crystal; space group; method; result
ScSb₂; P4/nmm, No. 129; HSE06; conventional cell volume (6 atoms) 147.3 Å³
MnRu₂Sb; Fm-3m, No. 225; HSE06; cell volume V (16 atoms) 238.4 Å³
SnPb₂SiO₈; C2/m, No. 12; LDA; "volume of the unit cell 275.9 Å³; number of formula units Z 2"
Ti₆MoAl; R-3m, No. 166; r²SCAN; unit cell volume (hexagonal axes, Z = 3) 405.4 Å³